Q: What does r²SCAN give for VCo2Ga5 [#84]?
A: The E_hull (compound itself excluded from the hull) is 108 meV atom⁻¹ and the total DOS at the Fermi energy is 0.57 per eV per atom.

Q: What does PBEsol+DMFT at 600 K with a fixed double counting give for VTeSe [#156] (double counting: fixed, kelvin: 600)?
A: The magnetic-ion contribution to the states at the poorer edge of the DMFT gap (0 if there is no gap or a wide band sets it) is 0.0 %.